First-principles data

| Compound | Space group | Method | Remark | Lowest plasmon energy for the electric field along the most conductive direction or averaged over directions [eV] |
|---|---|---|---|---|
| Mg2AlTi9N12 | P-3m1 | r2SCAN, for the best-conducting or the mean polarisation | - | 2.05 |
| MnGa2 intermetallic | P4/mmm | r2SCAN, for the best-conducting or the mean polarisation | above a zero of ε1 at 1.13 eV that is too damped to count | 15.12 |